First-principles data

Compound  Space group  Functional  Remark  Total spin moment [μB per formula unit]
B$_5$Ba$_3$O$_{14}$PZn  Pmn2$_1$, #31  r2SCAN+rVV10  -  0.00
C$_8$H$_{10}$O$_8$P$_2$U  P2$_1$/c, #14  r2SCAN+rVV10  -  0.00
magnesium palladium indium antimonide Mg$_2$Pd$_2$InSb$_3$  P6$_3$mc, #186  r2SCAN+rVV10  -  0.00
Hf$_2$Fe$_3$Cu intermetallic  P6$_3$/mmc, #194  r2SCAN  -  0.00
Fe3PbGe2  P6/mmm  PBEsol  another spin order may be lower  3.52
ZnIn2SnSb4  I-4  r2SCAN+rVV10  -  0.00
Cs2BH4  P3m1  r2SCAN+rVV10  -  0.00
Zr$_2$Co intermetallic  I4/mcm, #140  vdW-DF2  -  0.00